{"formula": "Al₄InN₅", "sg": "Imm2", "xc": "r²SCAN", "transverse acoustic velocity vT in polycrystalline form [km s⁻¹]": 5.115, "θD^el [K]": 754.2}
{"formula": "Sr3Hg2SnGe", "sg": "C2/c", "xc": "PET-MAD-S 1.6 (machine-learned potential)", "transverse acoustic velocity vT in polycrystalline form [km s⁻¹]": 1.808, "θD^el [K]": 189.9}
{"formula": "MgGa2SeSTe2", "sg": "P1", "xc": "MACE-MPA-0 (machine-learned potential)", "transverse acoustic velocity vT in polycrystalline form [km s⁻¹]": 1.938, "θD^el [K]": 209.1}
{"formula": "Ir₂Ti₂Eu", "sg": "I4/mmm", "xc": "PBEsol", "transverse acoustic velocity vT in polycrystalline form [km s⁻¹]": 1.682, "θD^el [K]": 211.6}